First-principles data

Compound; Symmetry; System; Functional; Result
monoclinic Nb₂Sn₃S₇Se₃; Cm; two-dimensional structure, 1 layer; rVV10; cleavage energy 0.4 J/m²
triclinic Zr₂CrWTa₄C₈; P-1; +3% biaxial strain in the (001) plane, other dimensions held; PBEsol; net moment 0.1 μB per atom
orthorhombic Y₆AuZn₅; Cmmm; -; r²SCAN; "interband ε2 (0.5 eV) 49; interband ε2 (0.75 eV) 22; interband ε2 (1 eV) 16; interband ε2 (1.25 eV) 18; interband ε2 (1.5 eV) 19; interband ε2 (2 eV) 16"
cubic Gd₃ScO; Pm-3m; -; r²SCAN; bulk modulus 64 GPa